* LiAgB2F8 (No. 164): r2SCAN meta-GGA lithium electric field gradient (Vzz) 0.047 ×10²¹ V/m², quadrupole asymmetry parameter for lithium 0.00, Li quadrupolar coupling constant CQ (absolute value) 0.046 MHz, highest pure quadrupole resonance frequency of lithium 0.023 MHz, silver electric field gradient (Vzz) -3.21 ×10²¹ V/m², quadrupole asymmetry parameter for silver 0.00
* MgAg5Zn2Ga (Cmc21): r2SCAN meta-GGA magnesium electric field gradient (Vzz) 0.18 ×10²¹ V/m², quadrupole asymmetry parameter for magnesium 0.60, Mg quadrupolar coupling constant CQ (absolute value) 0.850 MHz, highest pure quadrupole resonance frequency of magnesium 0.240 MHz, gallium electric field gradient (Vzz) 4.76 ×10²¹ V/m², quadrupole asymmetry parameter for gallium 0.95
* Zn2Cu4Ba3 (No. 12): r2SCAN meta-GGA zinc electric field gradient (Vzz) 6.38 ×10²¹ V/m², quadrupole asymmetry parameter for zinc 0.31, Zn quadrupolar coupling constant CQ (absolute value) 18.8 MHz, highest pure quadrupole resonance frequency of zinc 5.55 MHz
* dichromium pentoxide (No. 63): r2SCAN+U+rVV10 chromium electric field gradient (Vzz) 10.7 ×10²¹ V/m², quadrupole asymmetry parameter for chromium 0.47, Cr quadrupolar coupling constant CQ (absolute value) 38.9 MHz, highest pure quadrupole resonance frequency of chromium 20.1 MHz
* Cu2AgSe2 (No. 164): r2SCAN+rVV10 silver electric field gradient (Vzz) -2.10 ×10²¹ V/m², quadrupole asymmetry parameter for silver 0.05, copper electric field gradient (Vzz) 1.96 ×10²¹ V/m², quadrupole asymmetry parameter for copper 0.02, Cu quadrupolar coupling constant CQ (absolute value) 10.4 MHz, highest pure quadrupole resonance frequency of copper 5.21 MHz
* Hf4ZnC2P (P-6m2): r2SCAN meta-GGA zinc electric field gradient (Vzz) -12.2 ×10²¹ V/m², quadrupole asymmetry parameter for zinc 0.00, Zn quadrupolar coupling constant CQ (absolute value) 35.9 MHz, highest pure quadrupole resonance frequency of zinc 10.8 MHz, carbon electric field gradient (Vzz) 0.18 ×10²¹ V/m², quadrupole asymmetry parameter for carbon 0.00
* La3Au2Zn2Ge4 (Immm): r2SCAN meta-GGA zinc electric field gradient (Vzz) -3.19 ×10²¹ V/m², quadrupole asymmetry parameter for zinc 0.23, Zn quadrupolar coupling constant CQ (absolute value) 9.41 MHz, highest pure quadrupole resonance frequency of zinc 2.79 MHz
* Li2Ca2P6O18·8H2O (No. 2): r2SCAN meta-GGA calcium electric field gradient (Vzz) -1.14 ×10²¹ V/m², quadrupole asymmetry parameter for calcium 0.84, Ca quadrupolar coupling constant CQ (absolute value) 1.13 MHz, highest pure quadrupole resonance frequency of calcium 0.223 MHz
* PaLaSr2S6 (No. 146): r2SCAN+rVV10 lanthanum electric field gradient (Vzz) 3.24 ×10²¹ V/m², quadrupole asymmetry parameter for lanthanum 0.00, La quadrupolar coupling constant CQ (absolute value) 16.1 MHz, highest pure quadrupole resonance frequency of lanthanum 3.45 MHz, protactinium electric field gradient (Vzz) 1.58 ×10²¹ V/m², quadrupole asymmetry parameter for protactinium 0.00
* TlScGeSe3 (P21/m): r2SCAN+rVV10 thallium electric field gradient (Vzz) -10.8 ×10²¹ V/m², quadrupole asymmetry parameter for thallium 0.74, scandium electric field gradient (Vzz) -0.24 ×10²¹ V/m², quadrupole asymmetry parameter for scandium 0.43, Sc quadrupolar coupling constant CQ (absolute value) 1.30 MHz, highest pure quadrupole resonance frequency of scandium 0.274 MHz
* TaHf4N4 (No. 87): r2SCAN meta-GGA hafnium electric field gradient (Vzz) 4.94 ×10²¹ V/m², quadrupole asymmetry parameter for hafnium 0.55, Hf quadrupolar coupling constant CQ (absolute value) 403 MHz, highest pure quadrupole resonance frequency of hafnium 83.5 MHz, tantalum electric field gradient (Vzz) -6.81 ×10²¹ V/m², quadrupole asymmetry parameter for tantalum 0.00
* C14H12CoN2O10 (No. 2): r2SCAN+rVV10 nitrogen electric field gradient (Vzz) -7.60 ×10²¹ V/m², quadrupole asymmetry parameter for nitrogen 0.22, N quadrupolar coupling constant CQ (absolute value) 3.76 MHz, highest pure quadrupole resonance frequency of nitrogen 3.03 MHz, cobalt electric field gradient (Vzz) -16.8 ×10²¹ V/m², quadrupole asymmetry parameter for cobalt 0.36
* Pd8Cr2V (No. 12): r2SCAN meta-GGA vanadium electric field gradient (Vzz) 0.73 ×10²¹ V/m², quadrupole asymmetry parameter for vanadium 0.98, V quadrupolar coupling constant CQ (absolute value) 0.923 MHz, highest pure quadrupole resonance frequency of vanadium 0.178 MHz, chromium electric field gradient (Vzz) 0.75 ×10²¹ V/m², quadrupole asymmetry parameter for chromium 0.91
* SrAu10Zn2 (Fmmm): r2SCAN meta-GGA strontium electric field gradient (Vzz) 1.95 ×10²¹ V/m², quadrupole asymmetry parameter for strontium 0.15, Sr quadrupolar coupling constant CQ (absolute value) 14.4 MHz, highest pure quadrupole resonance frequency of strontium 2.39 MHz, zinc electric field gradient (Vzz) 3.42 ×10²¹ V/m², quadrupole asymmetry parameter for zinc 0.30
* Mg3FePd12 (P4/mmm): r2SCAN meta-GGA iron electric field gradient (Vzz) -0.54 ×10²¹ V/m², quadrupole asymmetry parameter for iron 0.00
* TlGaTe2 (I4/mcm): r2SCAN+rVV10 thallium electric field gradient (Vzz) 2.43 ×10²¹ V/m², quadrupole asymmetry parameter for thallium 0.00, gallium electric field gradient (Vzz) -0.67 ×10²¹ V/m², quadrupole asymmetry parameter for gallium 0.00, Ga quadrupolar coupling constant CQ (absolute value) 2.76 MHz, highest pure quadrupole resonance frequency of gallium 1.38 MHz